Calculated properties

## Ca4TeSe3 (space group P2/c, monoclinic)
r2SCAN+rVV10 results
average Bader volume of Ca: 14.0 Å³
average Bader volume of Te: 45.5 Å³
average Bader volume of Se: 38.9 Å³

## Li3PmHo2Te6 (space group C2/m)
r2SCAN+rVV10 results
average Bader volume of Li: 4.3 Å³
average Bader volume of Pm: 20.2 Å³
average Bader volume of Ho: 17.2 Å³
average Bader volume of Te: 45.9 Å³

## NpTl2F6 (space group Cmcm, orthorhombic)
r2SCAN+U results
average Bader volume of Tl: 27.5 Å³
average Bader volume of Np: 15.2 Å³
average Bader volume of F: 14.5 Å³

## Sc4LaS6 (space group Cmcm, orthorhombic)
DFT (r2SCAN) results
average Bader volume of La: 20.2 Å³
average Bader volume of Sc: 10.7 Å³
average Bader volume of S: 26.0 Å³

## Si3CCl7 (space group C2/c)
r2SCAN+rVV10 results
average Bader volume of Si: 5.8 Å³
average Bader volume of C: 18.3 Å³
average Bader volume of Cl: 32.8 Å³

## Ba2Au3ZnGa4 (space group P-4m2)
DFT (r2SCAN) results
average Bader volume of Ba: 25.6 Å³
average Bader volume of Au: 27.5 Å³
average Bader volume of Zn: 19.0 Å³
average Bader volume of Ga: 18.4 Å³

## Ga4Pd4Sr3 (space group I-43m, cubic)
DFT (r2SCAN) results
average Bader volume of Sr: 20.1 Å³
average Bader volume of Pd: 23.9 Å³
average Bader volume of Ga: 21.7 Å³

## GaLaF6 (space group Fm-3m, cubic)
DFT (r2SCAN) results
average Bader volume of La: 19.7 Å³
average Bader volume of Ga: 6.4 Å³
average Bader volume of F: 16.9 Å³

## K3YB2O6 (space group Pnnm, orthorhombic)
DFT (r2SCAN) results
average Bader volume of K: 19.2 Å³
average Bader volume of Y: 12.3 Å³
average Bader volume of B: 1.8 Å³
average Bader volume of O: 17.1 Å³

## Heusler SnFeCo2 (space group Fm-3m, cubic)
DFT (r2SCAN) results
average Bader volume of Co: 12.6 Å³
average Bader volume of Fe: 11.5 Å³
average Bader volume of Sn: 16.2 Å³

## Ga6In (space group P4/nbm, tetragonal)
DFT (r2SCAN) results
average Bader volume of In: 23.5 Å³
average Bader volume of Ga: 18.9 Å³

## Rb4I3Cl (space group Cmmm, orthorhombic)
r2SCAN+rVV10 results
average Bader volume of Rb: 30.4 Å³
average Bader volume of I: 62.7 Å³
average Bader volume of Cl: 44.4 Å³

## C16H14BrNO2S2 (space group P-1, triclinic)
r2SCAN+rVV10 results
average Bader volume of C: 10.0 Å³
average Bader volume of H: 6.4 Å³
average Bader volume of O: 13.7 Å³
average Bader volume of N: 22.2 Å³
average Bader volume of S: 26.1 Å³
average Bader volume of Br: 34.1 Å³

## LiScW2O8 (lithium scandium tungstate) (space group C2/c, monoclinic)
DFT (r2SCAN) results
average Bader volume of Li: 3.3 Å³
average Bader volume of Sc: 8.4 Å³
average Bader volume of W: 8.9 Å³
average Bader volume of O: 13.3 Å³

## Zr3Ti2Al3 (space group P63/mcm)
DFT (r2SCAN) results
average Bader volume of Zr: 18.9 Å³
average Bader volume of Ti: 13.4 Å³
average Bader volume of Al: 23.4 Å³

## NiU2O6 (space group P321)
r2SCAN+U results
average Bader volume of Ni: 8.8 Å³
average Bader volume of U: 15.4 Å³
average Bader volume of O: 13.3 Å³

## Cs3K3SrI8 (space group R-3m)
r2SCAN+rVV10 results
average Bader volume of Cs: 41.1 Å³
average Bader volume of K: 23.4 Å³
average Bader volume of Sr: 20.7 Å³
average Bader volume of I: 60.9 Å³

## Ca4CrN4 (space group Pnma)
DFT (r2SCAN) results
average Bader volume of Ca: 13.6 Å³
average Bader volume of Cr: 14.5 Å³
average Bader volume of N: 19.9 Å³

## Pt2IrCa8 (space group Cm, monoclinic)
DFT (r2SCAN) results
average Bader volume of Ca: 19.8 Å³
average Bader volume of Ir: 55.3 Å³
average Bader volume of Pt: 56.0 Å³

## Li3In2 (space group R-3m)
DFT (r2SCAN) results
average Bader volume of Li: 4.1 Å³
average Bader volume of In: 41.3 Å³

## NiSc2Si2 (space group P4/mbm, tetragonal)
DFT (r2SCAN) results
average Bader volume of Sc: 11.2 Å³
average Bader volume of Ni: 17.9 Å³
average Bader volume of Si: 19.5 Å³

## PuCs2O2F4 (space group C2/m, monoclinic)
r2SCAN+U results
average Bader volume of Cs: 34.1 Å³
average Bader volume of Pu: 14.3 Å³
average Bader volume of O: 16.8 Å³
average Bader volume of F: 16.5 Å³

## ThCu2 (space group P6/mmm)
DFT (r2SCAN) results
average Bader volume of Th: 22.8 Å³
average Bader volume of Cu: 17.4 Å³

## Sn4Ga3CaBa2 (space group P-4m2, tetragonal)
DFT (r2SCAN) results
average Bader volume of Ba: 29.8 Å³
average Bader volume of Ca: 15.4 Å³
average Bader volume of Ga: 25.9 Å³
average Bader volume of Sn: 35.3 Å³